formula & symmetry & method & result \\
\hline
SrMg(CO3)2 & R-3c & DFT (r2SCAN) & volume of the conventional unit cell (hexagonal axes) 688.8 Å³; number of atoms in the cell 60 \\
orthorhombic CaRhBi & Pnma & DFT (r2SCAN) & volume of the conventional unit cell (Z = 4) 277.2 Å³; volume per atom 23.10 Å³ \\
monoclinic Rb2YBiTe4 & P2/m & PET-OMat-S (machine-learned potential) & volume of the conventional unit cell (Z = 1) 312.6 Å³ \\
orthorhombic Na2BeSe2 & Ibam & r2SCAN+rVV10 & volume of the conventional unit cell (20 atoms) 414.6 Å³; volume per atom 20.73 Å³ \\